Simulation summary

- 1T-ZrS$_2$: r²SCAN+rVV10 thermal pressure slope ∂P$_{th}$/∂T along a at 300 K 1.8 MPa/K, compressive thermal stress along b per unit temperature rise in a fixed cell at 300 K 1.8 MPa/K, ∂P$_c$/∂T at constant strain at 300 K 0.87 MPa/K